monoclinic Cu2HgGeTeS3 (Cm), mobile electrons by HSE06 with spin–orbit coupling => peak relaxation-time-normalized power factor at 300 K 2.3 ×10¹⁰ W/(m K² s), peak relaxation-time-normalized power factor at 600 K 8.1 ×10¹⁰ W/(m K² s), peak relaxation-time-normalized power factor at 900 K 17 ×10¹⁰ W/(m K² s)
monoclinic Zr3Bi (P2_1/m) by r²SCAN => mean atomic volume 24.1 Å³/atom
BiInTe2 (R3m), Bi vacancy, in the growth that favours it most by r2SCAN+rVV10 with HSE06 band edges (remark: further charges may be stable; The perfect crystal gains by a distortion that a defect or a carrier set off in another calculation, so it is probably unstable at 0 K, and these numbers are for the undistorted form) => ΔHf (EF = E_VBM + Eg/2) -0.21 eV
C15H15NO4S (P-1) by r2SCAN+rVV10 => energy separation ΔE to the next valence band 0.12 eV
CsMnSbSe3 (Cmc21) by r2SCAN+rVV10 => cesium 5p occupation number per atom 6.0, cesium 5p band centre (filled states only, valence band top at zero) -8.66 eV, manganese 3d occupation number per atom 5.3, manganese 3d band centre (filled states only, valence band top at zero) -2.96 eV, antimony 5s occupation number per atom 1.9, antimony 5s band centre (filled states only, valence band top at zero) -8.39 eV
orthorhombic Mg3Zr2Ga3 (Pmmm), point defect V_Mg× (site 2 of 3), supercell of 32 atoms by HSE06 => N(E) within ~0.4 eV of EF 0.294 states/eV per atom
rhombohedral RbK2In3F12 (R-3m) by r²SCAN => distance between the nearest indium and fluorine atoms 2.01 Å, distance between the nearest potassium and fluorine atoms 2.56 Å, distance between the nearest rubidium and fluorine atoms 2.89 Å
tetragonal HoNi2P2 (I4/mmm) by r²SCAN (remark: metallic, and in good metals electrons carry most of the heat) => K/μ 1.74, longitudinal sound velocity 5.86 km/s, transverse speed of sound 3.34 km/s, mean acoustic wave velocity 3.71 km/s, Debye temperature (ΘD) 461 K, minimum lattice thermal conductivity 1.2 W/(m·K)
orthorhombic LiCuP2N4 (C222_1) by r²SCAN => density ρ 4.05 g/cm³, signed distance to the hull of all other phases (positive above) 64 meV per atom, cohesive energy (E_coh) 4.49 eV per atom
tetragonal CoNi2In (I-4m2) by rMS-RPBEl => mean atomic volume 12.9 Å³/atom
monoclinic SrAgMnTe3 (P2_1/m) by r2SCAN+rVV10 => modulus of rigidity 10.6 GPa, Young's modulus 29.1 GPa, Poisson's ratio 0.37, density ρ 6.32 g/cm³, bulk modulus B 33.4 GPa, elastic anisotropy (universal index) 2.6
Ge5As23Se72 glass by r²SCAN (remark: a learned potential made the glass) => static relative permittivity εr 9.388